Calculated properties

Task: estimate the HSE06 result for tetragonal WNi3Zn2 (#123).
Answer: cell volume V (Z = 1) 73.11 Å³ and volume per atom 12.19 Å³